DFT results

Compound, Theory, Result
trigonal Co2AlSi2(0001)/tetragonal CaO2(001) junction, r²SCAN+rVV10, shortest film–substrate distance 1.58 Å; interface dipole Δ 2.25 eV
Fd-3m ZnGa2O4(100) on Fm-3m SrS(100), r²SCAN+rVV10, shortest film–substrate distance 2.36 Å; interface dipole Δ 1.83 eV
P3221 SiO2(01-11) on Immm K2PtS2(001), r²SCAN+rVV10, shortest film–substrate distance 2.15 Å
cubic Cu3VS4(100)/cubic MnSe(100) junction, r²SCAN+rVV10, shortest film–substrate distance 2.43 Å
orthorhombic YSi(001)/orthorhombic Bi2TeO5(100) junction, r²SCAN+rVV10, shortest film–substrate distance 2.21 Å; interface dipole Δ -0.00337 eV
orthorhombic ZrSi2(001)/tetragonal Cu2CdGeTe4(110) junction, r²SCAN+rVV10, shortest film–substrate distance 2.32 Å; interface dipole Δ -0.56 eV
I41md TaAs(001) on P213 CoSi(100), r²SCAN+rVV10, shortest film–substrate distance 2.30 Å; ΔΦ (TaAs relative to CoSi) -0.228 eV
cubic Cu3VSe4(100)/tetragonal HfO2(001) junction, r²SCAN+rVV10, shortest film–substrate distance 1.89 Å
P-6m2 TaN(10-11) on R-3m Bi2Te3(0001), r²SCAN+rVV10, shortest film–substrate distance 2.82 Å
tetragonal Pt2Si(112)/tetragonal CuGaSe2(110) junction, r²SCAN+rVV10, shortest film–substrate distance 2.41 Å; interface dipole Δ 0.69 eV
tetragonal CoPt(101)/orthorhombic Co2Si(001) junction, r²SCAN+rVV10, shortest film–substrate distance 2.28 Å
Cmcm ScGe(010) on R3m BaTiO3(11-20), r²SCAN+rVV10, shortest film–substrate distance 1.96 Å; interface dipole Δ -0.72 eV
trigonal Ta2C(0001)/cubic MgS(100) junction, r²SCAN+rVV10, shortest film–substrate distance 2.64 Å; interface dipole Δ 2.68 eV
rhombohedral Y2C(0001)/cubic Ag2MoO4(111) junction, r²SCAN+rVV10, shortest film–substrate distance 2.18 Å; interface dipole Δ -1.07 eV
cubic NbC(100)/tetragonal CuGaS2(101) junction, r²SCAN+rVV10, shortest film–substrate distance 1.92 Å; interface dipole Δ -0.566 eV
cubic Bi2Ru2O7(100)/tetragonal Pd4S(001) junction, r²SCAN+rVV10, shortest film–substrate distance 2.13 Å
"P-6m2 MoP(0001) on I-42d CdSnP2(110), fit 2", r²SCAN+rVV10, shortest film–substrate distance 2.39 Å; interface dipole Δ -0.401 eV
tetragonal Co2B(110)/hexagonal InN(0001)A junction, r²SCAN+rVV10, shortest film–substrate distance 1.83 Å; interface dipole Δ 0.15 eV
P-43m Cu3NbS4(100) on Cmce Bi2TeO6(010), r²SCAN+rVV10, shortest film–substrate distance 1.98 Å
tetragonal FePd(100)/orthorhombic YAlO3(001) junction, r²SCAN+rVV10, shortest film–substrate distance 1.99 Å; interface dipole Δ 0.0189 eV
cubic ErSb(100)/monoclinic CoGe(001) junction, r²SCAN+rVV10, shortest film–substrate distance 2.36 Å; ΔΦ (ErSb relative to CoGe) 0.22 eV
tetragonal NbIr(110)/orthorhombic Bi2S3(100) junction, r²SCAN+rVV10, shortest film–substrate distance 2.32 Å; interface dipole Δ 0.0280 eV
cubic Ir(111)/cubic K2SnCl6(111) junction, r²SCAN+rVV10, shortest film–substrate distance 2.63 Å; interface dipole Δ 1.36 eV
orthorhombic FeAl3Si2(001)/tetragonal Sr2ZnN2(001) junction, r²SCAN+rVV10, shortest film–substrate distance 1.82 Å; interface dipole Δ 3.52 eV
cubic LaCd(111)/monoclinic Nb2O5(100) junction, r²SCAN+rVV10, shortest film–substrate distance 2.31 Å; interface dipole Δ -2.40 eV
Pm-3m NdHg(100) on Pnma Sb2S3(100), r²SCAN+rVV10, shortest film–substrate distance 2.79 Å; interface dipole Δ -1.36 eV
tetragonal Nb4O5(100)/cubic AgSbF6(110) junction, r²SCAN+rVV10, shortest film–substrate distance 2.00 Å; interface dipole Δ -1.54 eV
P3121 AlPO4(10-10) on Fm-3m HfO2(110), r²SCAN+rVV10, shortest film–substrate distance 1.70 Å
Fm-3m Co2MnSi(111) on Fd-3m C(111), r²SCAN+rVV10, shortest film–substrate distance 1.86 Å
rhombohedral Al6Ge5(10-11)/orthorhombic MgNb2O6(100) junction, r²SCAN+rVV10, shortest film–substrate distance 1.78 Å; interface dipole Δ 2.15 eV
Fd-3m MgAl2O4(100) on Fm-3m AgBr(100), r²SCAN+rVV10, shortest film–substrate distance 2.14 Å
P6/mmm ThNi2(10-10) on P42/mnm SnO2(100), r²SCAN+rVV10, shortest film–substrate distance 1.82 Å; interface dipole Δ -1.59 eV